Simulation summary

PBE0 run on Y3ScO6 (yttrium scandium oxide) in R-3 finished: unit cell volume (hexagonal axes, 60 atoms) = 841.8 Å³, volume per atom = 14.03 Å³
DFT-PBEsol run on Ti2MoPt intermetallic in P4/mmm finished: unit cell volume = 60.96 Å³, number of atoms in the cell = 4
EAM (force field) run on Fe2Mo intermetallic in P63/mmc finished: unit cell volume (Z = 4) = 157.7 Å³
DFT-PBEsol run on Ti10CdIn intermetallic in C2/m finished: volume of the conventional unit cell = 412.2 Å³, number of atoms in the cell = 24
DFT (r2SCAN) run on MgSn5Te6 (magnesium tin telluride) in C2/m finished: conventional cell volume (24 atoms) = 755.2 Å³
DFT (r2SCAN) run on BaAu2Zn9 in I41/amd finished: unit cell volume = 826.6 Å³, number of atoms in the cell = 48
DFT (r2SCAN) run on FrCs3Br4 (francium cesium bromide) in Cmmm finished: volume of the unit cell = 796.2 Å³, number of atoms in the cell = 16, volume per atom = 49.76 Å³
vdW-DF2 run on IrIn2 in Fm-3m finished: unit-cell volume = 289.5 Å³, number of atoms in the cell = 12, volume per atom = 24.12 Å³
DFT (r2SCAN) run on Co2GaGe in Fm-3m finished: unit cell volume = 188.5 Å³, number of formula units Z = 4, volume per atom = 11.78 Å³
HSE06+D3 run on KNaTe (potassium sodium telluride) in Pnma finished: cell volume V = 372.5 Å³, number of atoms in the cell = 12
DFT (r2SCAN) run on Y2Mn2Co15 in R-3m finished: cell volume V (hexagonal axes, 57 atoms) = 732.4 Å³
r²SCAN+rVV10 run on Rb3Sr2USe6 in C2/m finished: unit cell volume = 786.7 Å³, number of atoms in the cell = 24, volume per atom = 32.78 Å³
DFT (LDA) run on sphalerite-type cadmium(II) selenide finished: cell volume V (8 atoms) = 215.9 Å³
DFT-PBE run on FeNi intermetallic in Pm-3m finished: cell volume (Z = 1) = 23.18 Å³
PET-MAD-S 1.6+D3(BJ) (machine-learned potential) run on Hg1 S3 Te1 Zn3 in P3m1 finished: cell volume V = 183.3 Å³, number of formula units Z = 1, volume per atom = 22.91 Å³
hybrid DFT (HSE06) run on Na4AgI5 in Immm finished: unit cell volume = 659.9 Å³, number of atoms in the cell = 20, volume per atom = 32.99 Å³
DFT (r2SCAN) run on lithium tetrathioantimonate in P-43m finished: cell volume V (8 atoms) = 173.2 Å³
DFT (r2SCAN) run on Nb3Ge5 (niobium germanide) in P31 finished: conventional cell volume (Z = 9) = 1179 Å³
vdW-DF-C09 run on cubic BaTiO3 in Pm-3m finished: unit cell volume = 63.19 Å³, number of formula units Z = 1
MACE-MPA-0 (machine-learned potential) run on Gd2CuS4 (gadolinium copper sulfide) in I4/mmm finished: volume of the conventional unit cell (14 atoms) = 287.0 Å³, volume per atom = 20.50 Å³
DFT (r2SCAN) run on ThHf2 intermetallic in P6/mmm finished: cell volume V (3 atoms) = 78.63 Å³, volume per atom = 26.21 Å³
BEEF-vdW run on PtAu in Pm-3m finished: volume of the conventional unit cell (2 atoms) = 34.55 Å³
DFT (r2SCAN) run on NaAu3Al4 in P4/mmm finished: cell volume V (8 atoms) = 154.8 Å³, volume per atom = 19.35 Å³
DFT (r2SCAN) run on FrPdSe2 in Cmcm finished: unit-cell volume = 672.0 Å³, number of atoms in the cell = 16
HSEsol run on tungstic oxide in P63cm finished: volume of the unit cell (24 atoms) = 353.5 Å³
PET-OMat-S (machine-learned potential) run on hexagonal moly disilicide finished: cell volume V (Z = 3) = 121.8 Å³
hybrid DFT (HSE06) run on ScRhPtZn intermetallic in F-43m finished: cell volume (Z = 4) = 243.6 Å³, volume per atom = 15.22 Å³
DFT (r2SCAN) run on orthorhombic calcium metagermanate perovskite finished: cell volume (Z = 4) = 207.2 Å³, volume per atom = 10.36 Å³
r²SCAN+rVV10 run on Sr3Pt2Sb3 (strontium platinum antimonide) in Cmcm finished: unit cell volume = 846.1 Å³, number of atoms in the cell = 32
DFT-PBEsol run on D022 TiAl3 in I4/mmm finished: conventional cell volume (8 atoms) = 124.3 Å³, volume per atom = 15.54 Å³
DFT-PBE run on SnC6 (tin carbide) in P6/mmm finished: unit-cell volume (Z = 1) = 120.6 Å³
PET-MAD-S 1.6 (machine-learned potential) run on RuCoNiGe6 in P3m1 finished: unit cell volume = 139.1 Å³, number of formula units Z = 1